First-principles data

Ba3(AsO4)2 (R-3m)
functional: r2SCAN
high-frequency relative permittivity: 3.29
vibrational part of the static dielectric constant: 15.3
RI: 1.81
birefringence Δn: 0.018
normal-incidence reflectivity from ε∞: 0.084
αel: 21.2 Å³ per formula unit